Simulation summary

According to HSE06 hybrid DFT, Nb₂PbO₆ (space group C2/m) has a unit cell volume (Z = 2) of 267.5 Å³.